Calculated properties

Q: What does r2SCAN+rVV10 with HSE06 band edges give for Fm-3m Pd(111) on P42/mnm MgSb2O6(100), fit 2 (remark: this method failed a lab check: a barrier's change between two metals on one substrate)?
A: The electron barrier is 0.645 eV and the hole barrier is 2.63 eV.

Task: estimate the r2SCAN+rVV10 with HSE06 band edges result for gold(001) deposited on rutile-type titanium dioxide (101).
Answer: electron barrier 0.61 eV
In experiments on Au on TiO2, the Schottky barrier for electrons is 1 eV (film, approximate, air pressure lowered to 40 mbar, current-voltage).

Q: What does r2SCAN+rVV10 with HSE06 band edges give for silver(111)/4H silicon carbide (11-20), fit 2 (remark: this method failed a lab check: a barrier's change between two metals on one substrate)?
A: The electron barrier is 1.68 eV and the hole barrier is 1.46 eV.

Q: What does r2SCAN+rVV10 with HSE06 band edges give for 1L hafnium disulfide supported on Ta2Se (remark: this method failed a lab check: a barrier's change between two contacts, against spectra)?
A: The electron barrier is 0.229 eV and the hole barrier is 1.82 eV.

Q: What does r2SCAN+rVV10 with HSE06 band edges give for PtCoO2(01-12)/yttrium indium oxide (11-20) (remark: this method failed a lab check: a barrier's change between two metals on one substrate)?
A: The electron barrier is 1.72 eV and the hole barrier is 1.86 eV.

Q: What does r2SCAN+rVV10 with HSE06 band edges give for platinum(111)/silicon carbide (110) (F-43m), fit 2 (remark: this method failed a lab check: a barrier's change between two metals on one substrate)?
A: The electron barrier is 1.05 eV and the hole barrier is 1.17 eV.
Experimentally, Pt on SiC (4H) has a Schottky barrier for electrons of 1.68 eV ((0001) face, laterally homogeneous, extrapolated to n=1, I/V).

Task: estimate the r2SCAN+rVV10 with HSE06 band edges result for LaZn5(10-10)/LiC(011) (remark: this method failed a lab check: a barrier's change between two metals on one substrate).
Answer: electron barrier 1.17 eV and hole barrier 3.47 eV

Q: What does r2SCAN with hybrid band edges give for amorphous Nb1O1.82N0.45 on monolayer MoSe2 (remark: a learned potential made the glass; this method failed its lab check)?
A: The electron barrier is -0.264 eV and the hole barrier is 2.208 eV.

Task: estimate the r2SCAN with hybrid band edges result for a-Nb0.8Sc0.2O2.3 in contact with 4H-SiC (remark: a learned potential made the glass; this method failed a lab check: barrier for electrons).
Answer: electron barrier -0.184 eV

Task: estimate the r2SCAN+rVV10 with HSE06 band edges result for LaPb3(110)/germanium(110), fit 2 (remark: this method failed a lab check: a barrier's change between two metals on one substrate).
Answer: electron barrier 0.734 eV and hole barrier -0.0633 eV

Q: What does r2SCAN+rVV10 with HSE06 band edges give for vanadium phosphide (10-10)/hexagonal molybdenum ditelluride (0001) (remark: this method failed a lab check: a barrier's change between two metals on one substrate)?
A: The electron barrier is 0.63 eV and the hole barrier is 0.57 eV.

Q: What does r2SCAN with hybrid band edges give for a-Ti0.8Mg0.2O1.54N0.17 in contact with 4H-SiC (remark: a learned potential made the glass; this method failed a lab check: barrier for electrons)?
A: The electron barrier is -0.456 eV.

Task: estimate the r2SCAN+rVV10 with HSE06 band edges result for cobalt monoboride (210)/tungsten diselenide (0001) (remark: this method failed a lab check: a barrier's change between two metals on one substrate).
Answer: electron barrier 0.646 eV and hole barrier 0.770 eV

Q: What does r2SCAN+rVV10 with HSE06 band edges give for titanium(0001) deposited on calcium fluoride (111)?
A: The electron barrier is 2.46 eV.

Task: estimate the r2SCAN+rVV10 with HSE06 band edges result for copper(001) deposited on YLF(101).
Answer: electron barrier 3.89 eV

Task: estimate the r2SCAN+rVV10 with HSE06 band edges result for P6/mmm NdGa2(0001) on Cm ScAl3N4(010) [wurtzite (11-20)], fit 2 (remark: this method failed a lab check: a barrier's change between two metals on one substrate; 4f levels left out).
Answer: electron barrier 2.02 eV and hole barrier 3.02 eV

Task: estimate the r2SCAN with HSE06 band edges result for ScNiGa2 on SiGe(110) (remark: this method failed its lab check).
Answer: electron barrier 0.33 eV and hole barrier 0.70 eV

Q: What does r2SCAN+rVV10 with HSE06 band edges give for rhodium(111) deposited on strontium stannate (001) (remark: the interface didn't stay intact)?
A: The electron barrier is 0.53 eV.

Q: What does r2SCAN+rVV10 with HSE06 band edges give for tantalum(110)/strontium disulfide (001) (remark: this method failed a lab check: a barrier's change between two metals on one substrate)?
A: The electron barrier is 1.03 eV and the hole barrier is 1.34 eV.

Task: estimate the r2SCAN with HSE06 band edges result for TiSi2 on Si(001), with segregated Li (remark: this method failed its lab check).
Answer: electron barrier 0.41 eV and hole barrier 0.71 eV

Task: estimate the r2SCAN with HSE06 band edges result for the gallium phosphide (110)–tungsten interface (remark: this method failed a lab check: a barrier's change between two contacts on one III–V crystal; this method failed a lab check: a barrier's change between two nitrides or other such compounds on Si or Ge).
Answer: electron barrier 1.10 eV and hole barrier 1.14 eV

Task: estimate the r2SCAN with HSE06 band edges result for the gallium nitride (0001)–Ag3Sn interface (remark: this method failed its lab check).
Answer: electron barrier 0.77 eV and hole barrier 2.38 eV

Task: estimate the r2SCAN+rVV10 with HSE06 band edges result for YIr2(110)/germanium selenide (001) (remark: this method failed a lab check: a barrier's change between two metals on one substrate).
Answer: electron barrier 1.01 eV and hole barrier 0.32 eV

Task: estimate the r2SCAN+rVV10 with HSE06 band edges result for Pm-3m ZrIr3(111) on P4/ncc Sr3SiO5(110) (remark: this method failed a lab check: a barrier's change between two metals on one substrate).
Answer: electron barrier 3.61 eV and hole barrier 2.00 eV

Task: estimate the r2SCAN+rVV10 with HSE06 band edges result for I4/mmm MoSi2(101) on C2/m BaBiO3(010) (remark: this method failed a lab check: a barrier's change between two metals on one substrate).
Answer: electron barrier -0.127 eV and hole barrier 0.715 eV

Q: What does r2SCAN+rVV10 with HSE06 band edges give for 1L palladium diselenide supported on indium(001) (remark: the sheet didn't stay whole; this method failed a lab check: a barrier's change between two contacts, against spectra)?
A: The electron barrier is 0.635 eV and the hole barrier is 1.61 eV.

Task: estimate the hybrid DFT (HSE06) result for interstitial O at the WSi2(110)/Si(001) interface (1.12×10¹⁴ cm⁻²) (remark: another sort of site lies lower; an idealized interface; the same calculation in r2SCAN failed its lab check).
Answer: electron barrier 0.86 eV and hole barrier 0.29 eV

Task: estimate the r2SCAN+rVV10 with HSE06 band edges result for vanadium(110) deposited on tantalum pentoxide (111).
Answer: electron barrier 0.493 eV

Q: What does r2SCAN+rVV10 with HSE06 band edges give for I4/mcm TiSb2(101) on P21/c Bi2O3(010) (remark: this method failed a lab check: a barrier's change between two metals on one substrate)?
A: The electron barrier is 0.536 eV and the hole barrier is 2.52 eV.

Task: estimate the r2SCAN with HSE06 band edges result for the cadmium sulfide (0001)–PtZn interface (remark: this method failed its lab check).
Answer: electron barrier 0.31 eV and hole barrier 1.86 eV

Q: What does r2SCAN with HSE06 band edges give for the indium phosphide (001)–titanium digermanide interface (remark: this method failed a lab check: a barrier's change between two contacts on one III–V crystal; this method failed a lab check: a barrier's change between two nitrides or other such compounds on Si or Ge)?
A: The electron barrier is 0.314 eV and the hole barrier is 1.02 eV.

Q: What does r2SCAN+rVV10 with HSE06 band edges give for yttrium dihydride (111)/aluminum nitride (10-10) (remark: this method failed a lab check: a barrier's change between two metals on one substrate)?
A: The electron barrier is 1.77 eV and the hole barrier is 3.88 eV.